Within r2SCAN, CsBaF3 in Cmcm is found to have a total spin moment of 0.00 μB/formula unit.
Within r2SCAN+rVV10, rubidium germanide in #218 is found to have a total spin moment of 0.00 μB/formula unit.
cadmium iodide in #137 was studied in r2SCAN+rVV10, where its total spin moment equals 0.00 μB/formula unit.
Within RPBE, L12 PdFe3 is found to have a total spin moment of 8.54 μB/formula unit.
Within r2SCAN, Sr2ZnIrO6 in P21/c is found to have a total spin moment of 0.00 μB/formula unit.
Within r2SCAN+D4, antimony trifluoride in #127 is found to have a total spin moment of 0.00 μB/formula unit.
Within optB86b-vdW, beta-niobium oxynitride is found to have a total spin moment of 0.00 μB/formula unit.
Fe2OF3 in #2 was studied in r2SCAN+U, where its total spin moment equals 1.00 μB/formula unit.